Computed values

GaAlTe2 in R3m, No. 160 / HSE06+D3 / unit cell volume (hexagonal axes) 347.0 Å³ / number of formula units Z 3 / volume per atom 28.92 Å³
Sr2SnZrO6 in Fm-3m, No. 225 / SevenNet-0+D3(BJ) (machine-learned potential) / unit cell volume (Z = 4) 563.4 Å³
CsCuCdS2 in Cmme, No. 67 / r²SCAN+rVV10 / unit cell volume 525.8 Å³ / number of formula units Z 4
Ta2AgGa5 in P4/mmm / SevenNet-0 (machine-learned potential) / unit cell volume (8 atoms) 132.4 Å³
Sr2PtH6 in Cmce / GGA-PBEsol / unit cell volume (Z = 4) 416.4 Å³
ordered Sr0.5Ca0.5HfO3 in Pmn21, No. 31 / r²SCAN+rVV10 / unit cell volume 261.4 Å³ / number of atoms in the cell 20
Cu5Si2 in P21/m / r²SCAN / unit cell volume 164.1 Å³ / number of atoms in the cell 14
La3Ta2N3O4 in I-4m2 / PET-OMAD-S (machine-learned potential) / unit cell volume (Z = 2) 337.0 Å³
Sn2Te in P63/mmc, No. 194 / HSE03 / unit cell volume (6 atoms) 179.1 Å³ / volume per atom 29.86 Å³
TcPtO4 in P21/c, No. 14 / SevenNet-0 (machine-learned potential) / unit cell volume (12 atoms) 135.0 Å³
GeSc2Se2Te2 in Imm2, No. 44 / GGA-PBEsol / unit cell volume (Z = 2) 356.0 Å³
ZnInGaS4 in R3m, No. 160 / r²SCAN+rVV10 / unit cell volume (hexagonal axes) 440.8 Å³ / number of formula units Z 3
Ag4RuO5 in I4/m, No. 87 / r²SCAN / unit cell volume (20 atoms) 267.2 Å³
Ni4O5 in P-3m1, No. 164 / r²SCAN / unit cell volume 91.71 Å³ / number of formula units Z 1
MnIr2Al4 in R-3m, No. 166 / r²SCAN / unit cell volume (hexagonal axes, 21 atoms) 313.1 Å³
LaHfCoSi in Amm2 / r²SCAN / unit cell volume 335.7 Å³ / number of formula units Z 4 / volume per atom 20.98 Å³